DFT results

Task: estimate the r2SCAN result for CsK4Hg3F12 (Im-3).
Answer: calculated full band gap of the gapped spin channel 3.15 eV

Q: What does r2SCAN give for tetragonal Ba2CeScO6 (I4/m)?
A: The calculated full band gap of the gapped spin channel is 2.91 eV.

Task: estimate the r2SCAN+rVV10 result for monoclinic Cs2MgU2Se6 (C2/m).
Answer: calculated full band gap of the gapped spin channel 2.79 eV

Task: estimate the r2SCAN result for SrLa3V4O16 (P-4m2).
Answer: calculated full band gap of the gapped spin channel 3.67 eV

Task: estimate the r2SCAN+U result for triclinic Cr5O9 (P-1).
Answer: calculated full band gap of the gapped spin channel 3.77 eV

Q: What does r2SCAN give for V2CrCoIr2Al2 (P-4m2)?
A: The calculated full band gap of the gapped spin channel is 0.56 eV.

Q: What does r2SCAN give for triclinic K2Ni2USe4 (P-1)?
A: The calculated full band gap of the gapped spin channel is 1.65 eV.